{"compound": "RuSmGe", "space_group": "No. 62", "system": "Mössbauer hyperfine parameters of 99Ru", "method": "DFT (r2SCAN)", "Ru isomer shift relative to Ru metal [mm/s]": -0.39, "e²qQ for Ru [mm/s]": 0.62, "principal component of the electric field gradient at the ruthenium site [×10²¹ V/m²]": 7.95, "EFG asymmetry parameter η at the Ru site": 0.19}
{"compound": "C₁₂H₁₃NO₃RuSi", "space_group": "No. 2", "system": "Mössbauer hyperfine parameters of 99Ru", "method": "r²SCAN+rVV10", "Ru isomer shift relative to Ru metal [mm/s]": -0.11, "e²qQ for Ru [mm/s]": 1.36, "principal component of the electric field gradient at the ruthenium site [×10²¹ V/m²]": 17.6, "EFG asymmetry parameter η at the Ru site": 0.43}
{"compound": "RuHoB₄", "space_group": "No. 55", "system": "Mössbauer hyperfine parameters of 99Ru", "method": "DFT (r2SCAN)", "Ru isomer shift relative to Ru metal [mm/s]": -0.23, "e²qQ for Ru [mm/s]": 0.40, "principal component of the electric field gradient at the ruthenium site [×10²¹ V/m²]": 5.22, "EFG asymmetry parameter η at the Ru site": 0.47}
{"compound": "Ru₃Mn", "space_group": "No. 194", "system": "Mössbauer hyperfine parameters of 99Ru", "method": "DFT (r2SCAN)", "Ru isomer shift relative to Ru metal [mm/s]": 0.02, "e²qQ for Ru [mm/s]": -0.09, "principal component of the electric field gradient at the ruthenium site [×10²¹ V/m²]": -1.13, "EFG asymmetry parameter η at the Ru site": 0.77}